Calculated properties

Crystal  Space group  Functional  Result
cobalt aluminide  P213  EAM (force field)  volume of the conventional unit cell (8 atoms) 111.7 Å³; volume per atom 13.96 Å³
Ir2Sb  Fm-3m  GGA-PBEsol  unit cell volume (Z = 4) 216.1 Å³; volume per atom 18.01 Å³